Computed values

We ran PBEsol on Li2NiSi2 (space group P-3m1) and found that its total magnetic moment is 0.00 μB per formula unit.